Computed values

Within r²SCAN, YGa2 on top of InGaAs2(001) is found to have an interface energy of 0.07 J/m².
monoclinic Hf3NiPd3As4 in Pm was studied in r²SCAN, where its elastic constant (C46) equals 0.7 GPa.